[r²SCAN+rVV10] trigonal Mn2Ga2S5 (space group P-3m1): volume per atom = 19.7 Å³/atom
[r2SCAN] (YxCa1−x)2Ru2O7 (x = 0.125) (space group Fd-3m), randomly mixed alloy: volume per atom = 12.0 Å³/atom
[r²SCAN+rVV10] (B2P3H12)(BF4) (space group P1): volume per atom = 10.9 Å³/atom
[r2SCAN] cubic LiScNiSn (space group F-43m): volume per atom = 15.5 Å³/atom
[PET-OMAD-S (machine-learned potential)] hexagonal AuIn (space group P6_3/mmc): volume per atom = 22.0 Å³/atom
[r2SCAN] tetragonal Hf2PdGa2 (space group P4/mbm): volume per atom = 17.5 Å³/atom
[r²SCAN+rVV10] orthorhombic CdAsP (space group I2_12_12_1): volume per atom = 23.4 Å³/atom
[SCAN+rVV10] VMn2Al (space group Fm-3m) (remark: doubtful): volume per atom = 13.5 Å³/atom